Computed values

NiPt2Se6 in C2/m was studied in r2SCAN+rVV10, where its second-order elastic constant C$_{11}$ equals 29.3 GPa, its second-order elastic constant C$_{12}$ equals 15.6 GPa, its second-order elastic constant C$_{13}$ equals 18.6 GPa, its second-order elastic constant C$_{22}$ equals 140 GPa, its second-order elastic constant C$_{23}$ equals 49.1 GPa and its second-order elastic constant C$_{33}$ equals 141 GPa.
C$_{12}$H$_9$Br$_2$NO$_2$S in P$\bar{1}$, no. 2 was studied in r2SCAN+rVV10, where its second-order elastic constant C$_{11}$ equals 19.6 GPa, its second-order elastic constant C$_{12}$ equals 6.2 GPa, its second-order elastic constant C$_{13}$ equals 4.8 GPa, its second-order elastic constant C$_{22}$ equals 21.4 GPa, its second-order elastic constant C$_{23}$ equals 8.4 GPa and its second-order elastic constant C$_{33}$ equals 23.3 GPa.